We ran PBEsol+U+V on O3-lithium chromite and found that its d character of the VBM (PBEsol+U+V) is 24 %, its mean U_LR is 6.19 eV and its average intersite interaction V with the ligands from linear-response theory is 0.93 eV.